hybrid DFT (HSE06) predicts that ZnAl2SiAs4 [I-42m] has a volume of the conventional unit cell (Z = 2) of 356.8 Å³.
r²SCAN+U gives Li2TiV3O8 [R-3m] a volume of the conventional unit cell (hexagonal axes, Z = 3) of 430.5 Å³.
DFT (r2SCAN) gives Cs3RbSn4 [P21/m] a volume of the conventional unit cell of 770.2 Å³ and a number of formula units Z of 2.
r²SCAN+rVV10 predicts that VCo$_3$ [P6$_3$/mmc, hexagonal] has a volume of the conventional unit cell (Z = 6) of 249.9 Å³ and a volume per atom of 10.41 Å³.
DFT (LDA) gives In$_3$P$_2$As [P3m1, trigonal] a volume of the conventional unit cell of 154.7 Å³ and a number of atoms in the cell of 6.
WC predicts that Cd$_2$PtAg [P4/mmm, tetragonal] has a volume of the conventional unit cell (4 atoms) of 69.16 Å³ and a volume per atom of 17.29 Å³.
vdW-DF3-opt2 predicts that NbSiTe [P4/nmm, tetragonal] has a volume of the conventional unit cell (Z = 2) of 124.9 Å³.
rev-vdW-DF2 predicts that PdNi$_5$Sn$_2$ [Pmm2, orthorhombic] has a volume of the conventional unit cell of 110.1 Å³ and a number of formula units Z of 1.